Computed values

[DFT-r2SCAN] tetragonal Sb2Al3As5 in I-4m2, P = 3 GPa (remark: without LO-TO splitting): highest phonon wavenumber at q = 0 (without LO–TO splitting) = 401 cm-1
[DFT-r2SCAN] orthorhombic Mg3RuO5 in Imma: ρ_calc = 4.44 g/cm³, decomposition energy (negative if stable) = 42 meV/atom, cohesive energy (E_coh) = 5.19 eV/atom
[DFT-HSE06] C6H12N2O3 in P-1: computed lowest direct bandgap = 6.19 eV, computed E_g (with SOC) = 6.12 eV
[PET-OMAD-S (machine-learned potential)] rhombohedral Hg4ZnS3Se2 in R3m, same cell size and shape as Cd4ZnS3Se2 (remark: without LO-TO splitting): highest phonon wavenumber at q = 0 (without LO–TO splitting) = 316 cm-1
[DFT-r2SCAN] monoclinic Ca2MgTeO6 in C2/m: elastic constant C11 = 252 GPa, elastic constant C12 = 70.1 GPa, elastic constant C13 = 96.2 GPa, elastic constant C22 = 260 GPa, elastic constant C23 = 77.1 GPa, elastic constant C33 = 263 GPa
[r2SCAN+D3(BJ)] monoclinic Pt4SeS7 in Pm: atomic volume = 19.4 Å³ per atom
[optPBE-vdW] BaCrNiAs2 in I-4m2, at 12 GPa: atomic volume = 18.5 Å³ per atom
[r2SCAN with HSE06 band edges] YZn/ZnSe(110) contact (remark: this method failed its lab check): Schottky barrier to the conduction band = 0.15 eV, Schottky barrier to the valence band = 2.14 eV
[SevenNet-0 (machine-learned potential)] InAl2P3 in Imm2, +1.2% biaxial strain in the (001) plane: atomic volume = 22.7 Å³ per atom
[r2SCAN+rVV10] PtSe2(0001)/SnTe(100) (remark: this method failed a lab check: work of separation): ideal work of separation (W_sep) = 0.43 J/m2
[DFT-r2SCAN] Sr2GaRhO5 in Cmc21: dE_g/dP = -3.2 meV/GPa, computed dE_g/d ln V = 0.31 eV, incompressibility K = 98.3 GPa
[MACE-MPA-0 (machine-learned potential)] ZrTaHf6 in Amm2 (remark: doubtful: it relaxed to a cell whose proportions differ from the given one's by over 8%): E_form = 0.10 eV/atom
[r2SCAN+rVV10 shifted to the HSE06 gap] PaOBr in C2/m: computed onset energy in excess of the band gap E_g = 0.00 eV, lowest photon energy with direct absorption coefficient α_dir ≥ 10 μm⁻¹ = 1.09 eV, α at 589 nm (direct transitions only) = 40 per μm, theoretical maximum power conversion efficiency of a 0.5 μm thick solar cell from direct absorption = 31.9 %
[DD-RSH-CAM] anhydrite (calcium sulphate) in Cmcm, C-on-O substitution (C_O), Wyck. 8f, x/a = 0, y/b = 0.2, z/c = 0.58: (-1/-2) CTL above the VBM = 7.68 eV, (-1/-2) CTL below the CBM = 3.15 eV
[r2SCAN+rVV10] tetragonal NaPdPSe4 in I4/mcm: P–Se nearest-neighbor distance = 2.22 Å, Pd–Se nearest-neighbor distance = 2.45 Å, Na–Se nearest-neighbor distance = 3.17 Å
[DFT-PBEsol] MgCdHgTe3 in Cm (remark: doubtful): static dielectric constant κ = 13.1